First-principles data

| crystal | symmetry | system | theory | result |
|---|---|---|---|---|
| Sr2TiSnO6 | I4/m | (100) surface, 11.2 Å film | HSEsol | CBM depth below vacuum 3.26 eV |
| Cl4RbTl | I4_1/a | start: HSE06 | GW (G₀W₀@HSE06) | calculated band gap Eg 5.61 eV |